Computed values

We ran PBEsol+DMFT on the (100) surface of YNbAsO (P4/nmm) (3.9 Å film) and found that its electronic heat capacity coefficient is 6.104 mJ/(mol K²).
We ran DFT (r2SCAN) on Sc₂Hf₃Co₂ (C2/m, no. 12) and found that its hull distance is 71 meV per atom, its cohesive energy per atom is 5.39 eV atom⁻¹, its density of states at the Fermi level is 0.65 per eV per atom, its bare linear specific-heat coefficient γb is 10.71 mJ/(mol K²), its density is 9.15 g/cm^3 and its SOC-corrected formation energy is -0.172 eV atom⁻¹.